At the r²SCAN+rVV10 level, RhSb₃S₈ in R3̄m shows a vibrational entropy (50 K) of 38 J/(mol K), a vibrational entropy (100 K) of 115 J/(mol K), a vibrational entropy (200 K) of 262 J/(mol K), a vibrational entropy (298 K) of 366 J/(mol K), a vibrational entropy (600 K) of 565 J/(mol K) and a vibrational entropy (1000 K) of 716 J/(mol K). At the r²SCAN level, Cu₂HfTe₃ in C2/m shows an isochoric heat capacity (50 K) of 66.0 J/(mol K), an isochoric heat capacity (100 K) of 115.8 J/(mol K), an isochoric heat capacity (200 K) of 139.8 J/(mol K), an isochoric heat capacity (298 K) of 145.2 J/(mol K), an isochoric heat capacity (600 K) of 148.2 J/(mol K) and an isochoric heat capacity (1000 K) of 149.4 J/(mol K). At the r²SCAN, harmonic, at constant volume level, ordered W₀.₂₅Mo₀.₇₅N₂ in P6̄m2 shows a harmonic heat capacity at 298 K by r2SCAN of 44.4 J/(mol K). According to r²SCAN, Fe2Ni9Ir in P4/mmm has an energy above hull of 26 meV/atom, a cohesive energy of 4.93 eV/atom, a states at Fermi level of 0.87 per eV per atom, an unenhanced Sommerfeld coefficient of 24.7 mJ/(mol K²), a density of 10.34 g/cm³ and a formation energy with spin-orbit coupling of -0.067 eV/atom. At the r²SCAN+rVV10 level, GaAl₂Sb₃ in Cc shows a vibrational entropy (50 K) of 29.4 J/(mol K), a vibrational entropy (100 K) of 76.2 J/(mol K), a vibrational entropy (200 K) of 151.8 J/(mol K), a vibrational entropy (298 K) of 204.6 J/(mol K), a vibrational entropy (600 K) of 304.8 J/(mol K) and a vibrational entropy (1000 K) of 380.4 J/(mol K). Measurements on Nb0.5Mo0.5 (alloy, bcc, Im-3m) find a Sommerfeld coefficient of 2.01 mJ/(mol K²). At the PBEsol+DMFT at 600 K with a fixed double counting, paramagnetic level, NbMo in Pm-3m (double counting: fixed, kelvin: 600) shows a paramagnet's gap by DMFT of 0.0 eV, a mass enhancement by DMFT of 1.08, an electronic heat capacity coefficient γ by DMFT, per formula unit of 3.0 mJ/(mol K²), a paramagnet's largest lasting local moment along one axis by DMFT of 0.10 μB and a largest instantaneous local moment along one axis by DMFT of 1.75 μB. According to r²SCAN, TiNi₄Ga₃ in P4/mmm has an energy above hull of 35 meV/atom, a cohesive energy of 4.42 eV/atom, a states at Fermi level of 0.54 per eV per atom, an unenhanced Sommerfeld coefficient of 10.16 mJ/(mol K²) and a density of 8.36 g/cm³. At the r²SCAN+U level, Sr₄Nb₃MoO₁₂ in Im3̄m shows an energy above hull of 63 meV/atom, a states at Fermi level of 0.19 per eV per atom, an unenhanced Sommerfeld coefficient of 8.8 mJ/(mol K²) and a density of 5.76 g/cm³.